Compound & Space group & Functional & Result \\
\hline
VMoAs$_4$ & #8 & DFT (r2SCAN) & μ_V 0.61 μB; μ_Mo 0.17 μB \\
CoIrAsO$_6$ & #163 & r²SCAN+U & μ_Co 2.60 μB; μ_Ir -0.72 μB; μ_O -0.11 μB \\
Sr2MnPt3Si4 & P-4m2 & DFT (r2SCAN) & μ_Mn 3.59 μB \\
Na$_2$LiNpCl$_8$ & #10 & r²SCAN+U & μ_Np 2.25 μB \\
L12 VCo$_3$ & - & DFT (r2SCAN) & μ_V -1.11 μB; μ_Co 1.13 μB \\
Al$_2$V$_2$O$_7$ & #15 & r²SCAN+U & μ_V 0.77 μB \\
NaLi2CrF6 & R3 & r²SCAN+U & μ_Cr 2.41 μB \\
Cs2Pd3S6U & #69 & r²SCAN+rVV10 & μ_U 1.80 μB \\
BaFePuO$_6$ & #163 & r²SCAN+U & μ_Fe 3.96 μB; μ_Pu 1.21 μB; μ_O 0.05 μB \\
Ba$_2$GaSi & #11 & DFT (r2SCAN) & μ_Ga 0.08 μB \\
Y2CuGe4O12 & P-1 & r²SCAN+U & μ_Cu 0.74 μB \\
Rb$_3$Sc$_2$PuS$_6$ & #12 & r²SCAN+rVV10 & μ_Pu 4.69 μB \\